Simulation summary

LaAg3Sn2 [C2/m] by r2SCAN+rVV10 → unit cell volume 545.0 Å³, number of atoms in the cell 24, volume per atom 22.71 Å³
tetragonal Ni$_{17}$Ge$_{4}$Se$_{4}$ [P4mm] by r2SCAN+rVV10 → unit cell volume 318.2 Å³, number of atoms in the cell 25
monoclinic Zr$_{4}$Ti$_{2}$AgIn [Pm] by PBEsol → unit cell volume (Z = 1) 157.2 Å³, volume per atom 19.65 Å³
orthorhombic ScTi$_{2}$Al$_{3}$ [Cmmm] by PBEsol → unit cell volume (Z = 2) 201.4 Å³
TaNb2Sb3 [Imm2] by HSE06 → unit cell volume 499.6 Å³, number of formula units Z 4
HfNbW2C3 (hafnium niobium tungsten carbide) [R3m] by PET-OMat-S (machine-learned potential) → unit cell volume (hexagonal axes, 21 atoms) 260.0 Å³
trigonal Pu$_{3}$TeCl$_{7}$ [P3m1] by r2SCAN+rVV10 → unit cell volume (Z = 1) 379.7 Å³
LiCa2AuP2 [P-6m2] by r2SCAN+rVV10 → unit cell volume (6 atoms) 119.2 Å³, volume per atom 19.86 Å³
monoclinic Ba$_{5}$Au$_{2}$ [C2/c] by r2SCAN → unit cell volume (28 atoms) 1274 Å³
hexagonal Co$_{3}$TiO$_{8}$ [P6$_{3}$mc] by r2SCAN+U → unit cell volume (Z = 2) 238.6 Å³
orthorhombic AlAsO$_{4}$ [Cmmm] by r2SCAN → unit cell volume (Z = 2) 107.3 Å³
rhombohedral Li$_{2}$Ag$_{2}$Cl$_{3}$Br [R3m] by PBEsol → unit cell volume (hexagonal axes, 24 atoms) 462.7 Å³
monoclinic Na$_{2}$AcLuTe$_{4}$ [P2/m] by MACE-MPA-0+D3(BJ) (machine-learned potential) → unit cell volume 253.1 Å³, number of atoms in the cell 8
monoclinic PNO$_{2}$H$_{6}$ [C2/m] by LDA → unit cell volume 152.8 Å³, number of formula units Z 2
MgCuO2 (magnesium copper oxide) [P3m1] by PBEsol → unit cell volume (12 atoms) 130.4 Å³
tetragonal Zr$_{2}$Se [P4/nmm] by LDA → unit cell volume (Z = 2) 120.0 Å³